compound & space group & method & remark & ΔH$_{mix}$ relative to Na$_3$Sb (P63/mmc) and Li$_3$Sb (P63/mmc) [meV/atom] \\
\hline
NaLi5Sb2 & P3m1 & revPBE & doubtful: it includes the strain energy of another functional's geometry & 16.79 \\